Task: estimate the TM result for the Nb-W compound Nb$_{5}$W$_{2}$ in R-3m.
Answer: conventional cell volume (hexagonal axes, 21 atoms) 360.4 Å³ and volume per atom 17.16 Å³

Task: estimate the PBEsol result for the cobalt aluminum silicide CoAlSi in Pnma.
Answer: volume of the conventional unit cell 158.6 Å³ and number of formula units Z 4

Q: What does r2SCAN give for the Pd-Cu-In compound Pd$_{6}$CuIn in P4/mmm?
A: The unit cell volume is 120.5 Å³ and the number of atoms in the cell is 8.

Q: What does HISS+SOC give for the Ru-Au compound RuAu$_{3}$ in Pm-3m?
A: The unit-cell volume (4 atoms) is 66.57 Å³ and the volume per atom is 16.64 Å³.